First-principles data

crystal & space group & system & theory & remark & result & expt. \\
\hline
CaZrV₂O₈ (calcium zirconium vanadium oxide) & #119 & Li on the Ca site (Li_Ca) & r2SCAN with HSE06 band edges & - & number of unpaired electrons per defect of charge +2 1; number of unpaired electrons per defect of charge +1 0.00; number of unpaired electrons per defect of charge 0 1; number of unpaired electrons per defect of charge -1 0.00 & - \\
C₆H₆CuIN₂O & #14 & - & r2SCAN+rVV10 & - & nearest-neighbour bond length d(O–H) 1.00 Å; nearest-neighbour bond length d(C–H) 1.08 Å; nearest-neighbour bond length d(C–N) 1.28 Å; nearest-neighbour spacing d(C–C) 1.38 Å; nearest-neighbour bond length d(Cu–N) 2.02 Å; nearest-neighbour bond length d(Cu–I) 2.59 Å & - \\
B3PAsSb & P3m1 & - & r2SCAN+SOC & - & formation enthalpy 0.03 eV atom⁻¹ & - \\
Na₂Au intermetallic & #140 & - & r²SCAN & - & resistivity × MFP, worst axis 24.7 ×10⁻¹⁶ Ω m² & - \\
NSe₅Ti₄ & #12 & - & r²SCAN & - & formation enthalpy -1.34 eV atom⁻¹ & - \\
RbGaH₂ (rubidium gallium hydride) & #62 & 300 K & r²SCAN & - & lattice thermal conductivity (k_L) 1.6 W/mK; k_L (no isotope scattering) 1.6 W/mK; κ_L at 100 nm grain size 1.3 W/mK; thermal diffusivity of the lattice 1.2 mm²/s; ρc_v 1.39 MJ/(m³ K) & - \\
MoNiPdPt intermetallic & #99 & - & r²SCAN & - & Mo 4d projected DOS at the Fermi level (states/eV per Mo atom) 0.83; Ni 3d projected DOS at the Fermi level (states/eV per Ni atom) 0.64; Pd 4d projected DOS at the Fermi level (states/eV per Pd atom) 0.51; Pt 5d projected DOS at the Fermi level (states/eV per Pt atom) 0.45 & - \\
SrSn3 & R-3m & dilute Pd solute & r²SCAN & it replaces Sn & dissolution enthalpy under solute-saturated conditions 0.70 eV; solute misfit volume -3.4 Å³ per solute atom & - \\
Ti2NiPt2CuZn2 & P-4m2 & - & r²SCAN & - & plasma frequency ω_p 2.67 eV; root-mean-square Fermi velocity 2.69 ×10⁵ m/s; product of resistivity and mean free path 20.0 ×10⁻¹⁶ Ω m²; lowest Drude plasma frequency 2.56 eV; maximum plasma frequency 2.73 eV; electrical resistivity times electron mean free path (ρ·λ) for transport along the best axis 19.7 ×10⁻¹⁶ Ω m² & - \\
δ-B₃LaO₆ & - & - & r²SCAN & - & formation enthalpy -2.98 eV atom⁻¹ & - \\
CsCoNpS₃ (cesium cobalt neptunium sulfide) & #63 & - & r2SCAN+rVV10 & - & V/N 25.9 Å³/atom & - \\
amorphous Si–N–O (36.4 at.% Si, 18.2 at.% N and 45.5 at.% O) & - & H on the N site (HN), site-to-site average & HSE & this method missed its lab check in oxides; a learned potential made the glass; HSE06 spreads holes too much in silica; often inside a band & vertical charge transition level above the VBM, charge +1 to +2 -0.45 eV; vertical charge transition level below the CBM, charge +1 to +2 5.81 eV & - \\
Ag₃Al₅ intermetallic & #115 & - & AM05 & - & electronic DOS in a window of about ±0.4 eV centered on the Fermi energy 0.369 states/eV per atom & - \\
Pm-3m KMgF3(110) on P42/mnm CoF2(100) & - & - & r2SCAN+rVV10 with HSE06 band edges & - & ΔE_v (KMgF₃ relative to CoF₂) -2.95 eV; ΔE_c (KMgF₃ relative to CoF₂) 1.88 eV & - \\
Ag₃RuF₈ (silver ruthenium fluoride) & #21 & recoil-free γ-ray resonance absorption by ruthenium-99 & r²SCAN & - & Ru isomer shift relative to Ru metal -0.17 mm/s; ruthenium nuclear quadrupole coupling e²Qq 0.74 mm/s; electric field gradient V_zz at Ru 9.57 ×10²¹ V/m²; Ru quadrupolar asymmetry parameter η_Q 0.25 & - \\
ordered AlP₀.₂₅As₀.₃₇₅Sb₀.₃₇₅ & #8 & S on the Sb site (SSb) (site 3 of 3), 1 of 6 replaced & HSE & - & computed maximum bandgap in the neighbourhood of the Fermi energy 1.037 eV; computed E_gap (HOMO-LUMO) 0.000 eV & - \\
F-43m SiC(110) on P42/nmc ZrO2(100) & - & - & r2SCAN+rVV10 with HSE06 band edges & - & ΔE_v (SiC relative to ZrO₂) 2.50 eV; ΔE_c (SiC relative to ZrO₂) -0.97 eV & the interface of ZrO2 with SiC (4H): conduction band offset 1.6 eV (ZrO2's edge is the higher) \\
Ba3Au3Zn8 & Immm & - & r²SCAN & - & Ba 5p PDOS per atom integrated over occupied states 6.0; centroid of the occupied Ba 5p PDOS (E_F = 0) -14.18 eV; Au 5d PDOS per atom integrated over occupied states 9.8; centroid of the occupied Au 5d PDOS (E_F = 0) -4.84 eV; Zn 3d PDOS per atom integrated over occupied states 10; centroid of the occupied Zn 3d PDOS (E_F = 0) -7.48 eV & - \\
LaFe2Zn2C & P4/mmm & on the lattice of LaRu2Zn2C & optB88-vdW & - & electronic DOS in a window of about ±0.2 eV centered on the Fermi energy 0.968 states/eV per atom; spin polarization ratio near the Fermi energy -53.53 %; largest local spin magnetic moment μ_spin 1.942 μ_B & - \\
SnGeF6 & C2/c & - & r²SCAN & - & ∂E_g/∂p 2.7 meV/GPa; computed band gap volume deformation potential -0.06 eV; computed slope of the minimum direct gap vs. ln(V/V_0) -0.15 eV; hydrostatic bulk modulus 21.7 GPa & - \\
BiZn₂VO₆ (bismuth zinc vanadium oxide) & #2 & O vacancy (Vac_O), 2i position, fractional coordinates 0.44, 0.62, 0.19 & HSE & - & ε(+1/+2) − E_v 2.50 eV; E_c − ε(+1/+2) 1.55 eV & - \\
SrMgF₄ (strontium magnesium fluoride) & #36 & - & r2SCAN+U, scaled to measurement & - & photoluminescence (PL) emission energy of divalent manganese from r2SCAN with a Hubbard U correction 1.95 eV & - \\
CGeSnY₄ & #63 & - & r²SCAN & - & Y 4d projected DOS at the Fermi level (states/eV per Y atom) 0.085; Sn 5s projected DOS at the Fermi level (states/eV per Sn atom) 0.002; Sn 5p projected DOS at the Fermi level (states/eV per Sn atom) 0.052; Ge 4s projected DOS at the Fermi level (states/eV per Ge atom) 0.002; Ge 4p projected DOS at the Fermi level (states/eV per Ge atom) 0.055; C 2p projected DOS at the Fermi level (states/eV per C atom) 0.025 & - \\
VMn5Sn10Sb2 & F222 & - & r2SCAN+rVV10 & - & formation enthalpy -0.03 eV atom⁻¹ & - \\
TaO₂(100) deposited on MgAl₂O₄(111) & - & - & r2SCAN+rVV10 with HSE06 band edges & this method failed a lab check: a barrier's change between two metals on one substrate & Schottky barrier to the conduction band 4.19 eV; Schottky barrier to the valence band 3.08 eV & - \\
MnFeGe (manganese iron germanide) & #164 & (011̄2) facet & r²SCAN & - & vacuum work function 4.37 eV & - \\
α-NaO₅PV & - & - & r2SCAN+U & - & average spin moment per V atom including induced moments 1 μ_B & - \\
La₅Sn₃Cl (lanthanum tin chloride) & #193 & - & r²SCAN & - & average La Bader charge 1.30 e; average Sn Bader charge -1.88 e; average Cl Bader charge -0.89 e & - \\
P63/mcm Nb5N6(0001) on P63mc MgTe(10-10) & - & - & r2SCAN+rVV10 & this method failed a lab check: work of separation & interfacial work of separation 1.50 J/m2 & - \\
Pd₃Te₂ (palladium telluride) & #72 & - & r²SCAN & - & absorptive part of the interband relative permittivity at 0.5 eV 70; absorptive part of the interband relative permittivity at 0.75 eV 51; absorptive part of the interband relative permittivity at 1 eV 36; absorptive part of the interband relative permittivity at 1.25 eV 25; absorptive part of the interband relative permittivity at 1.5 eV 21; absorptive part of the interband relative permittivity at 2 eV 13 & - \\
TaAsTe & P4/nmm & - & MACE-MPA-0 (machine-learned potential) & - & lowest optical phonon frequency at Γ (imaginary shown as negative) 51.16 cm-1 & - \\
Co3B7O13Cl & R3c & - & HSE & - & largest sphere-integrated Co moment magnitude 2.61 μ_B & - \\